crystal & symmetry & case & theory & remark & magnetic moment [Bohr magnetons per atom] \\
\hline
monoclinic AgCo2O4 & P2/c, monoclinic & - & DFT-HSE06 & - & 0.00 \\
CsPd(SO4)2 & P-1 & - & DFT-r2SCAN & - & 0.08 \\
Sr2NiF6 & P42/mnm & - & r2SCAN+U & - & 0.22 \\
Y3Mg2Pd3 & P63/mcm & - & DFT-r2SCAN & - & 0.00 \\
triclinic Cs3CdTe3 & P-1, triclinic & - & r2SCAN+rVV10 & - & 0.00 \\
orthorhombic Np2Au3Al4Si2 & Cmmm, orthorhombic & - & DFT-r2SCAN & - & 0.75 \\
rhombohedral MnSiO3 & R-3, rhombohedral & -0.8% equibiaxial strain in (0001) & DFT-PBEsol & - & 0.00 \\
hexagonal VCoP & P-62m, hexagonal & - & DFT-r2SCAN & - & 0.00 \\
Sr2ZrIrO6 & I4/m & - & DFT-r2SCAN & - & 0.10 \\
cubic V6GaGe & Pm-3, cubic & - & DFT-r2SCAN & - & 0.00 \\
rhombohedral BaSiF6 & R-3m, rhombohedral & - & DFT-r2SCAN & - & 0.00 \\
cubic Mg2PtHg & Fm-3m, cubic & - & DFT-r2SCAN & - & 0.00 \\
cubic UAl3 & Pm-3m, cubic & uniaxial strain ∥ [001]: +2.25% & PBEsol+SOC & not the ground state & 0.45 \\
hexagonal DyAg3Ga2 & P6/mmm, hexagonal & - & PBEsol+SOC & - & 0.77 \\
Gd2NiRu3 & R-3m & - & DFT-r2SCAN & - & 2.26 \\
Tl2MoBr5I & I4mm & - & DFT (LDA) & - & 0.22 \\